First-principles data

With vdW-DF3-opt2, we obtain for MoSn3S7Te (P3m1) a mean atomic volume of 23 Å^3/atom. Calculations on AlInSiS4 (I222) with PBEsol, with faces that a learned potential relaxed and DFT didn't yield a 5 nm particle formation energy from slabs optimized with a machine learning potential rather than DFT of -0.692 eV/atom. With DFT-r2SCAN, we obtain for AlAu2Y (R-3m) a density of states at the Fermi level with spin-orbit coupling of 0.44 per eV per atom. Calculations on InZnNS (P3m1) with r²SCAN+rVV10 yield a computed band-gap energy of 0.3 eV. Calculations on ZnNaRb2F6 (Fm-3m) with DFT-PBEsol yield a wavenumber of the lowest-lying optical phonon at the Brillouin zone centre (negative if imaginary) of 80.80 cm⁻¹. Calculations on BiCrSnO6 (P42nm) with r²SCAN+U yield a convex hull distance ΔE_hull of 82 meV atom⁻¹, a ρ of 7.37 g/cc and a formation energy per atom including spin-orbit coupling of -1.651 eV/atom. With r²SCAN with HSE06 band edges, we obtain for a P-for-Si substitution in thortveitite-type In2Si2O7 (growth conditions most conducive to defect formation) a ΔEf(q = +1) with the Fermi energy at the VBM of -3.42 eV and a ΔEf(q = 0) with the Fermi energy at the VBM of 1.23 eV. With r²SCAN + SOC, we obtain for PdBa2H4 (Pnma) a 900 K intrinsic carrier concentration of 5.7e+15 cm^-3.